BEEF-vdW gives orthorhombic ordered CsNa<sub>0.5</sub>Li<sub>0.5</sub>Te<sub>0.5</sub>Se<sub>0.5</sub> [No. 24] a volume of the conventional unit cell of 879.7 Å³ and a number of atoms in the cell of 24.
r2SCAN meta-GGA predicts that hexagonal Ca<sub>6</sub>CoN<sub>5</sub> (calcium cobalt nitride) [No. 193] has a volume of the conventional unit cell (24 atoms) of 406.6 Å³.
r2SCAN meta-GGA gives rhombohedral H<sub>2</sub>ZrTeO<sub>6</sub> [No. 148] a volume of the conventional unit cell (hexagonal axes) of 274.8 Å³ and a number of atoms in the cell of 30.
DFT (PBE) predicts that tetragonal HfTi<sub>3</sub>O<sub>8</sub> (hafnium titanium oxide) [No. 115] has a volume of the conventional unit cell of 125.2 Å³ and a number of formula units Z of 1.